PBEsol predicts that rhombohedral C (R-3) has a unit cell volume (hexagonal axes, 24 atoms) of 133.0 Å³. r²SCAN+rVV10 predicts that Co2PtS3 (P-4m2) has a unit cell volume (Z = 2) of 213.0 Å³. PBEsol gives TaSi (Fm-3m) a unit cell volume of 132.7 Å³ and a number of atoms in the cell of 8. r2SCAN predicts that Hf3P4 (R-3m) has a unit cell volume (hexagonal axes, Z = 3) of 374.4 Å³ and a volume per atom of 17.83 Å³. BEEF-vdW predicts that monoclinic C2H2N6O4 (P21/c) has a unit cell volume (56 atoms) of 679.1 Å³. r2SCAN predicts that trigonal Ba3SrTa2O9 (P321) has a unit cell volume (15 atoms) of 232.2 Å³. PBE gives orthorhombic NiCl2 (I212121) a unit cell volume of 334.3 Å³ and a number of formula units Z of 4. r2SCAN predicts that orthorhombic ScAu2In2 (Pmmn) has a unit cell volume (Z = 2) of 216.8 Å³. PBEsol predicts that monoclinic Ir3Al5 (P2/m) has a unit cell volume of 125.1 Å³ and a number of formula units Z of 1. r2SCAN predicts that monoclinic Cu5In2S7 (C2) has a unit cell volume of 543.8 Å³ and a number of atoms in the cell of 28. r2SCAN predicts that CSn4 (I41/amd) has a unit cell volume (20 atoms) of 534.6 Å³ and a volume per atom of 26.73 Å³. r2SCAN predicts that hexagonal W2IrN (P-6m2) has a unit cell volume of 50.24 Å³ and a number of formula units Z of 1. PET-OMAD-S (machine-learned potential) predicts that tetragonal In2HfZn3 (P4/mmm) has a unit cell volume of 112.0 Å³ and a number of formula units Z of 1. HSE06+D3 predicts that rhombohedral Li5Mg2Bi2Sb (R3m) has a unit cell volume (hexagonal axes, 30 atoms) of 570.9 Å³. PBEsol gives rhombohedral In2Al3P2Sb3 (R3m) a unit cell volume (hexagonal axes) of 825.2 Å³ and a number of formula units Z of 3. r²SCAN+rVV10 predicts that triclinic Rb22Zn5As10O (P-1) has a unit cell volume (Z = 2) of 2945 Å³ and a volume per atom of 38.75 Å³. PET-MAD-S 1.6 (machine-learned potential) gives tetragonal BaIrAgIn2 (I4mm) a unit cell volume (Z = 2) of 251.1 Å³. PBEsol predicts that Ca3LaSe4 (Cmmm) has a unit cell volume (Z = 2) of 412.4 Å³. r2SCAN predicts that tetragonal ThPoO4 (I41/a) has a unit cell volume (Z = 4) of 341.3 Å³. LDA predicts that half-Heusler ZrCoBi has a unit cell volume of 226.7 Å³ and a number of atoms in the cell of 12. PBE+D3 predicts that CuAu-I ordered InGaAs2 (P-4m2) has a unit cell volume of 104.2 Å³ and a number of formula units Z of 1. PBE gives rhombohedral SnTiN2 (R-3m) a unit cell volume (hexagonal axes) of 150.0 Å³ and a number of formula units Z of 3. r²SCAN+rVV10 gives tetragonal GaSn2Br5 (I4/mcm) a unit cell volume of 939.8 Å³ and a number of formula units Z of 4. r²SCAN+D3(BJ)-ATM gives tetragonal Zr3TiV4Ge4 (I4mm) a unit cell volume (24 atoms) of 389.9 Å³. PET-MAD-S 1.6 (machine-learned potential) gives HfZrNbN3 (P3m1) a unit cell volume of 138.7 Å³, a number of atoms in the cell of 12 and a volume per atom of 11.56 Å³. r²SCAN+D4 predicts that trigonal In6As5N (P31m) has a unit cell volume of 306.7 Å³ and a number of atoms in the cell of 12. PBEsol predicts that NaAg3Sb4Se7S (R3m) has a unit cell volume (hexagonal axes, 48 atoms) of 1103 Å³. PBEsol predicts that orthorhombic Al3Se2S (Immm) has a unit cell volume (12 atoms) of 225.6 Å³ and a volume per atom of 18.80 Å³. BLYP predicts that rhombohedral PbLaBiZrO6 (R3) has a unit cell volume (hexagonal axes) of 521.6 Å³ and a number of formula units Z of 3. r²SCAN+rVV10 predicts that monoclinic Cs4Bi2S5 (Cm) has a unit cell volume (Z = 2) of 849.4 Å³. HSEsol predicts that rhombohedral RbZn3ScS5 (R3m) has a unit cell volume (hexagonal axes, 30 atoms) of 632.4 Å³. PBE+D3(BJ) predicts that orthorhombic CuAlTe2 (Amm2) has a unit cell volume (Z = 2) of 190.8 Å³.